| compound | method | B/G | longitudinal sound velocity v$_{L}$ [km/s] | S-wave velocity V$_{S}$ [km/s] | average speed of sound [km/s] | Debye temperature [K] | minimum lattice thermal conductivity [W/m·K] |
|---|---|---|---|---|---|---|---|
| buetschliite-type K$_{2}$Mn(SeO$_{3}$)$_{2}$ | r2SCAN+U | 2.13 | 4.83 | 2.60 | 2.90 | 346 | 0.90 |